1. S6 Sc3 Sn1 in #148: r2SCAN meta-GGA cell volume V (hexagonal axes, 60 atoms) 1343 Å³
2. Ge2 Mg5 Sr1 in #71: r2SCAN meta-GGA cell volume V 374.2 Å³, number of atoms in the cell 16
3. Mn5 Si3 in #193: DFT (PBEsol) cell volume V (16 atoms) 176.5 Å³
4. Fe3 Ni2 in #164: PET-OMat-S (machine-learned potential) cell volume V 64.24 Å³, number of atoms in the cell 5, volume per atom 12.85 Å³
5. AgInTe2 in Pmc21: DFT (PBE) cell volume V 280.3 Å³, number of atoms in the cell 8
6. Ag1 Ca1 La1 S3 in #11: PET-OMat-S (machine-learned potential) cell volume V 285.0 Å³, number of formula units Z 2
7. H1 Lu1 O1 in #166: DFT (PBEsol) cell volume V (hexagonal axes, Z = 6) 206.6 Å³
8. Y8Zr in I4/mmm: r2SCAN meta-GGA cell volume V (Z = 2) 577.1 Å³
9. Ge1 Mg1 O6 Si1 Zn1 in #9: DFT (PBEsol) cell volume V 446.2 Å³, number of formula units Z 4
10. Ir1 O6 V2 in #65: r2SCAN meta-GGA cell volume V 361.8 Å³, number of atoms in the cell 36, volume per atom 10.05 Å³
11. hexagonal perovskite CsMgCl$_{3}$: DFT (PBEsol) cell volume V (Z = 2) 275.6 Å³, volume per atom 27.56 Å³
12. Al2 In3 P4 Sb1 in #160: WC cell volume V (hexagonal axes) 765.5 Å³, number of atoms in the cell 30
13. Al1 As2 B1 in #156: MACE-MPA-0 (machine-learned potential) cell volume V (4 atoms) 75.35 Å³
14. Co2 Ir1 Ni1 in #25: DFT (PBE) cell volume V 47.93 Å³, number of formula units Z 1
15. SnPtS3Te in P3m1: DFT-LDA (remark: doubtful: it relaxed to a cell whose proportions differ from the given one's by over 8%) cell volume V 124.8 Å³, number of formula units Z 1, volume per atom 20.80 Å³
16. AgNO3 in P63/m: r2SCAN meta-GGA cell volume V (Z = 2) 126.5 Å³